Simulation summary

| compound | symmetry | method | remark | result |
|---|---|---|---|---|
| rhombohedral Bi₂S₃ | R-3c, rhombohedral | DFT-r2SCAN | - | volume of the conventional unit cell (hexagonal axes, Z = 6) 835.2 Å³ |
| orthorhombic YAu₃ | Pmmn, orthorhombic | optPBE-vdW | - | volume of the conventional unit cell (Z = 2) 163.9 Å³; volume per atom 20.49 Å³ |
| Mo7Co | R-3m | DFT-r2SCAN | not the ground state | volume of the conventional unit cell (hexagonal axes, Z = 3) 364.1 Å³ |
| trigonal Ru₂Os₆B₁₀H | P-3m1, trigonal | DFT-r2SCAN | - | volume of the conventional unit cell 179.5 Å³; number of atoms in the cell 19 |
| trigonal AgErTe₂ | P3m1, trigonal | r2SCAN+rVV10 | - | volume of the conventional unit cell (4 atoms) 123.6 Å³ |
| rhombohedral Ag₃Cu₃Al₂ | R-3m, rhombohedral | SevenNet-l3i5 (machine-learned potential) | - | volume of the conventional unit cell (hexagonal axes) 359.3 Å³; number of formula units Z 3; volume per atom 14.97 Å³ |
| Ru2Co8Ni | C2/m | DFT-r2SCAN | - | volume of the conventional unit cell (Z = 2) 253.4 Å³ |
| monoclinic Si₂GeSn | P2/m, monoclinic | DFT-r2SCAN | - | volume of the conventional unit cell 193.4 Å³; number of formula units Z 2 |